Simulation summary

- hexagonal DyRhIn (No. 189): DFT (r2SCAN) % change in a per 1% change in cell volume 0.28, percent c-axis strain at 1% volumetric strain 0.44
- monoclinic BiCrO₄F (No. 12): DFT (r2SCAN) % change in a per 1% change in cell volume 0.56, percent change in lattice parameter b per 1% change in volume 0.19, percent c-axis strain at 1% volumetric strain 0.33
- tetragonal CaRu₂As₂ (No. 139): DFT (r2SCAN) % change in a per 1% change in cell volume 0.18, percent c-axis strain at 1% volumetric strain 0.63